DFT results

With r²SCAN+rVV10, we obtain for MgCdTe2 [Amm2] a hole mass (along b) of 0.37 m_e, a hole mass (along c) of 0.94 m_e and a hole mass (along a) of 2.7 m_e.
Calculations on Sc4P3Se [Pm-3m] with DFT-LDA yield a bulk modulus of 110 GPa.